Q: What does HSE06 give for GaPd2Ba [No. 166]?
A: The lowest optical-branch frequency at the BZ center (negative for an imaginary mode) is 51.00 cm-1.

Q: What does PBEsol give for Mo2CP [No. 194]?
A: The lowest optical-branch frequency at the BZ center (negative for an imaginary mode) is 84.89 cm-1.

Q: What does r2SCAN give for HgO [R3m]?
A: The lowest optical-branch frequency at the BZ center (negative for an imaginary mode) is 26.11 cm-1.

Q: What does PBEsol give for LiMoTiZr [No. 216]?
A: The lowest optical-branch frequency at the BZ center (negative for an imaginary mode) is 176.8 cm-1, the electron-phonon coupling strength λ is 0.466 and the 300 K electron mean free path is 4.885 nm.